First-principles data

With r²SCAN+rVV10, we obtain for CsAuS3 (C2/c) a total magnetic moment per formula unit of 0.00 μB.
With DFT (PBEsol), we obtain for trigonal Al6CuNiTi4 (P-3m1) (remark: another spin order may be lower) a total magnetic moment per formula unit of 2.03 μB.
Calculations on Mn2Ge (P63/mmc) with r2SCAN meta-GGA yield a total magnetic moment per formula unit of 0.00 μB.
Calculations on PuMgNi4 (F-43m) with r2SCAN meta-GGA yield a total magnetic moment per formula unit of 4.04 μB.
With r²SCAN+rVV10, we obtain for triclinic FeS4W3 (P-1) (remark: another spin order may be lower) a total magnetic moment per formula unit of 3.98 μB.
Calculations on tetragonal FeMo2Ta3 (P4/mmm) with DFT-LDA (remark: other calculations of this phase find no net moment) yield a total magnetic moment per formula unit of 0.62 μB.
Calculations on orthorhombic Ag3PS4 (Pmn2_1) with r²SCAN+rVV10 yield a total magnetic moment per formula unit of 0.00 μB.
Calculations on tetragonal FeO6SnSr2 (I4/m) with r²SCAN+U yield a total magnetic moment per formula unit of 4.0 μB.
Calculations on hexagonal Cr5N6 (P6_3/mcm) with r2SCAN meta-GGA yield a total magnetic moment per formula unit of 0.00 μB.
Calculations on triclinic CoMn2NbO6 (P1) with r²SCANh (remark: another spin order may be lower) yield a total magnetic moment per formula unit of 2.0 μB.
With r2SCAN meta-GGA, we obtain for Heusler Co2MnGa (Fm-3m) a total magnetic moment per formula unit of 4.4 μB.
Calculations on orthorhombic FeLaSr (Cmcm) with HSE06 hybrid DFT (remark: doubtful: it relaxed to a cell whose proportions differ from the given one's by over 8%; another spin order may be lower) yield a total magnetic moment per formula unit of 1.60 μB.
With rev-vdW-DF2, we obtain for rhombohedral AsSbTe3 (R3m) a total magnetic moment per formula unit of 0.00 μB.
With r2SCAN meta-GGA, we obtain for MnCoNiSi (F-43m) a total magnetic moment per formula unit of 5.9 μB.
Calculations on Fe5N (C2/m) with r2SCAN meta-GGA yield a total magnetic moment per formula unit of 13.20 μB.
Calculations on hexagonal AuGeSc (P6_3mc) with r²SCAN+rVV10 yield a total magnetic moment per formula unit of 0.00 μB.
With r²SCAN+U, we obtain for cubic BaO3Pu (Pm-3m) a total magnetic moment per formula unit of 0.00 μB.
Calculations on Mn3Se4 (P63/m) with SCAN+rVV10 (remark: another spin order may be lower) yield a total magnetic moment per formula unit of 10.67 μB.
With r2SCAN meta-GGA, we obtain for hexagonal Ga4Si (P6_3/mmc) a total magnetic moment per formula unit of 0.00 μB.
With rev-vdW-DF2, we obtain for Ca2Cu2Ga (Immm) a total magnetic moment per formula unit of 0.00 μB.
Calculations on tetragonal Cs2Mg5Pb3 (P4/nmm) with r2SCAN meta-GGA yield a total magnetic moment per formula unit of 0.00 μB.
Calculations on tetragonal GeMn2Pd (P4/mmm) with WC (remark: doubtful: the result may owe much to the strain of another method's geometry; other calculations of this phase find no net moment) yield a total magnetic moment per formula unit of 6.55 μB.
Calculations on triclinic KSe9W3 (P1) with r²SCAN+rVV10 yield a total magnetic moment per formula unit of 0.00 μB.
With r²SCAN+rVV10, we obtain for monoclinic O4SSc4Se (P2/m) a total magnetic moment per formula unit of 0.00 μB.